First-principles data

crystal & space group & method & result \\
\hline
tetragonal HfTaNb$_2$C$_4$ & P4/mmm & MACE-MPA-0 (machine-learned potential) & unit-cell volume 92.94 Å³; number of formula units Z 1 \\
palladinite (PdO) & - & HSE06 & volume of the conventional unit cell (Z = 2) 49.48 Å³ \\